{"compound": "CdCeRbTe3", "space_group": "Cmcm", "method": "r²SCAN+rVV10", "hull distance [meV per atom]": 0.0, "cohesive energy [eV per atom]": 3.63, "density ρ [g/cc]": 5.41, "spin-orbit-corrected formation energy per atom [eV per atom]": -1.284}
{"compound": "Ba3Pb2B3O9Cl", "space_group": "C2221", "method": "r²SCAN", "hull distance [meV per atom]": 0.0, "cohesive energy [eV per atom]": 5.78, "density ρ [g/cc]": 5.74, "spin-orbit-corrected formation energy per atom [eV per atom]": -2.569}
{"compound": "C6H8O6U", "space_group": "P-1", "method": "r²SCAN+rVV10", "hull distance [meV per atom]": 131, "cohesive energy [eV per atom]": 5.20, "density ρ [g/cc]": 3.21, "spin-orbit-corrected formation energy per atom [eV per atom]": -1.012}
{"compound": "AgYCaTeSe2", "space_group": "Cmcm", "method": "r²SCAN+rVV10", "hull distance [meV per atom]": 98, "cohesive energy [eV per atom]": 4.49, "density ρ [g/cc]": 5.47, "spin-orbit-corrected formation energy per atom [eV per atom]": -1.544}
{"compound": "NpHgAgCl6", "space_group": "P312", "method": "r²SCAN+rVV10", "hull distance [meV per atom]": 84, "cohesive energy [eV per atom]": 3.33, "density ρ [g/cc]": 5.31, "spin-orbit-corrected formation energy per atom [eV per atom]": -1.405}
{"compound": "C24H22Cl2CoN6O2", "space_group": "P-1", "method": "r²SCAN+rVV10", "hull distance [meV per atom]": 202, "cohesive energy [eV per atom]": 5.04, "density ρ [g/cc]": 1.61}
{"compound": "TaFeO4", "space_group": "P2/c", "method": "r²SCAN+U", "hull distance [meV per atom]": 0.0, "density ρ [g/cc]": 7.61, "spin-orbit-corrected formation energy per atom [eV per atom]": -2.590}
{"compound": "CHN5O3", "space_group": "Cc", "method": "r²SCAN+rVV10", "hull distance [meV per atom]": 694, "cohesive energy [eV per atom]": 4.18, "density ρ [g/cc]": 2.06}
{"compound": "C14H18Cl4MoN2", "space_group": "C2/m", "method": "r²SCAN+rVV10", "hull distance [meV per atom]": 139, "cohesive energy [eV per atom]": 4.63, "density ρ [g/cc]": 1.84}
{"compound": "Fe2NaFrCl8", "space_group": "C2/m", "method": "r²SCAN+U+rVV10", "hull distance [meV per atom]": 27, "density ρ [g/cc]": 2.93, "spin-orbit-corrected formation energy per atom [eV per atom]": -1.437}
{"compound": "SnBa2CsS4Cl", "space_group": "P21/c", "method": "r²SCAN+rVV10", "hull distance [meV per atom]": 0.0, "cohesive energy [eV per atom]": 4.35, "density ρ [g/cc]": 4.15, "spin-orbit-corrected formation energy per atom [eV per atom]": -1.865, "experiment": "SnBa2CsS4Cl (α, monoclinic): density 4.17 g/cm³ (X-ray density)"}
{"compound": "SnLiKF4", "space_group": "P21/m", "method": "r²SCAN", "hull distance [meV per atom]": 75, "cohesive energy [eV per atom]": 4.08, "density ρ [g/cc]": 3.34, "spin-orbit-corrected formation energy per atom [eV per atom]": -2.764}